Simulation summary

[r²SCAN+SOC] Ca2(BO3)Cl (P21/c, monoclinic), holes (remark: The holes are so heavy that they may hop rather than move in bands, which the calculation assumes): highest power factor over relaxation time (300 K) = 8.9 ×10¹⁰ W/(m K² s), highest power factor over relaxation time (600 K) = 12 ×10¹⁰ W/(m K² s), highest power factor over relaxation time (900 K) = 11 ×10¹⁰ W/(m K² s)